First-principles data

Hf₃TiO₈ (P1̄), at 600 kelvin
functional: DFT-r2SCAN
upper cut-off frequency enclosing 50% of the integrated spectral thermal conductivity κ(ω): 69 cm^-1
upper cut-off frequency enclosing 90% of the integrated spectral thermal conductivity κ(ω): 418 cm^-1

ZnMnTeO₆ (P3̄1c), at 600 kelvin
functional: r2SCAN+U
upper cut-off frequency enclosing 50% of the integrated spectral thermal conductivity κ(ω): 75 cm^-1
upper cut-off frequency enclosing 90% of the integrated spectral thermal conductivity κ(ω): 334 cm^-1

AgGaTe₂ (R3m), at 300 kelvin
functional: r2SCAN+rVV10
upper cut-off frequency enclosing 50% of the integrated spectral thermal conductivity κ(ω): 26 cm^-1
upper cut-off frequency enclosing 90% of the integrated spectral thermal conductivity κ(ω): 75 cm^-1

kawazulite (Bi₂Te₂Se), at 600 kelvin
functional: r2SCAN+rVV10
upper cut-off frequency enclosing 50% of the integrated spectral thermal conductivity κ(ω): 25 cm^-1
upper cut-off frequency enclosing 90% of the integrated spectral thermal conductivity κ(ω): 93 cm^-1

BiMnO(AsO4) (P-1), at 600 K
functional: r2SCAN+U
upper cut-off frequency enclosing 50% of the integrated spectral thermal conductivity κ(ω): 38 cm^-1
upper cut-off frequency enclosing 90% of the integrated spectral thermal conductivity κ(ω): 177 cm^-1

LaGaTeO6 (P-31c), at 300 K
functional: DFT-r2SCAN
upper cut-off frequency enclosing 50% of the integrated spectral thermal conductivity κ(ω): 64 cm^-1
upper cut-off frequency enclosing 90% of the integrated spectral thermal conductivity κ(ω): 189 cm^-1

CuScZrSe₄ (Imma), at 600 kelvin
functional: DFT-r2SCAN
upper cut-off frequency enclosing 50% of the integrated spectral thermal conductivity κ(ω): 35 cm^-1
upper cut-off frequency enclosing 90% of the integrated spectral thermal conductivity κ(ω): 100 cm^-1

hexagonal perovskite Ba₃MgRu₂O₉, at 300 kelvin
functional: DFT-r2SCAN
upper cut-off frequency enclosing 50% of the integrated spectral thermal conductivity κ(ω): 57 cm^-1
upper cut-off frequency enclosing 90% of the integrated spectral thermal conductivity κ(ω): 178 cm^-1

KSbO2 (C2/c), at 300 K
functional: DFT-r2SCAN
upper cut-off frequency enclosing 50% of the integrated spectral thermal conductivity κ(ω): 41 cm^-1
upper cut-off frequency enclosing 90% of the integrated spectral thermal conductivity κ(ω): 330 cm^-1

MgSnAsP (I2₁2₁2₁), at 300 kelvin
functional: r2SCAN+rVV10
upper cut-off frequency enclosing 50% of the integrated spectral thermal conductivity κ(ω): 40 cm^-1
upper cut-off frequency enclosing 90% of the integrated spectral thermal conductivity κ(ω): 90 cm^-1

wurtzite-kesterite Ag₂ZnSiS₄, at 300 kelvin
functional: DFT-r2SCAN
upper cut-off frequency enclosing 50% of the integrated spectral thermal conductivity κ(ω): 24 cm^-1
upper cut-off frequency enclosing 90% of the integrated spectral thermal conductivity κ(ω): 111 cm^-1

Hf₃Ge₂ (P4/mbm), at 300 kelvin
functional: DFT-r2SCAN
upper cut-off frequency enclosing 50% of the integrated spectral thermal conductivity κ(ω): 60 cm^-1
upper cut-off frequency enclosing 90% of the integrated spectral thermal conductivity κ(ω): 108 cm^-1

cubic SrF2 (Fm-3m), at 300 K
functional: DFT-r2SCAN
upper cut-off frequency enclosing 50% of the integrated spectral thermal conductivity κ(ω): 77 cm^-1
upper cut-off frequency enclosing 90% of the integrated spectral thermal conductivity κ(ω): 225 cm^-1

Ca6ZrS8 (Fm-3m), at 300 K
functional: DFT-r2SCAN
upper cut-off frequency enclosing 50% of the integrated spectral thermal conductivity κ(ω): 66 cm^-1
upper cut-off frequency enclosing 90% of the integrated spectral thermal conductivity κ(ω): 187 cm^-1

InAlS₃ (Cmc2₁), at 300 kelvin
functional: r2SCAN+rVV10
upper cut-off frequency enclosing 50% of the integrated spectral thermal conductivity κ(ω): 56 cm^-1
upper cut-off frequency enclosing 90% of the integrated spectral thermal conductivity κ(ω): 123 cm^-1